DFT results

## beta-La
PBEsol results
volume of the unit cell (4 atoms): 134.8 Å³
volume per atom: 33.70 Å³

## KPb2I5 in I4/mcm
r2SCAN+rVV10 results
cell volume (Z = 4): 1212 Å³

## zincblende InSb in F-43m
PBE+D3(BJ) results
unit cell volume (8 atoms): 278.1 Å³
volume per atom: 34.76 Å³

## NbMo3 in Cmmm
r²SCAN results
unit-cell volume: 129.2 Å³
number of formula units Z: 2

## tetragonal CsPb2Cl5 in I4/mcm
PBE results
volume of the conventional unit cell (Z = 4): 1051 Å³
volume per atom: 32.83 Å³

## Li3Ru2CuSi2 in P-4m2
PBEsol results
unit cell volume: 97.60 Å³
number of formula units Z: 1

## SbAl in I4_1/amd
PBEsol results
conventional cell volume: 178.7 Å³
number of atoms in the cell: 8

## CsAgP2S6 in Imm2
PBE results
remark: doubtful: it relaxed to a cell whose proportions differ from the given one's by over 8%
unit-cell volume (20 atoms): 691.5 Å³